First-principles data

Crystal & Space group & Functional & Remark & Result \\
\hline
Ti2ReFe & Fm-3m & r2SCAN meta-GGA & - & total spin moment 0.61 μB per formula unit \\
Pr10H3(SeH)3Se12 & P63/m & r2SCAN meta-GGA & 4f moments left out & magnetic moment 0.00 μB/formula unit \\
Au$_{2}$IBr & P-42$_{1}$m & r2SCAN+rVV10 & - & net moment per formula unit 0.00 μB \\
SrSO$_{4}$ & F-43m & r2SCAN meta-GGA & - & magnetic moment 0.00 μB per formula unit \\
scandium cobalt germanide (ScCo$_{6}$Ge$_{6}$) & P-62m & r2SCAN meta-GGA & - & magnetic moment 0.00 μB/formula unit \\
Ti2SnO6 & P-31m & r2SCAN+rVV10 & - & total magnetic moment 0.00 μB/formula unit \\
CrPt2Ga & P4/mmm & MS2 & - & total magnetic moment 0.00 μB per formula unit \\
Cr2V3O9 & Cc & PBE+U & another spin order may be lower & net moment m per formula unit 9.00 μ_B \\
lutetium copper tantalum oxide (LuCu$_{6}$Ta$_{7}$O$_{22}$) & C2 & r2SCAN+U & - & magnetic moment 0.00 μB/formula unit \\
beta-Li$_{3}$N & - & r2SCAN+rVV10 & - & net moment per formula unit 0.00 μB \\
Hf4Mn & Ibam & DFT-LDA & doubtful: the smearing may have much effect on the result & magnetic moment 0.00 μB/formula unit \\
(H$_{3}$O)Cl$_{3}$ & Cm & r2SCAN+D4 & - & magnetic moment 0.00 μB per formula unit \\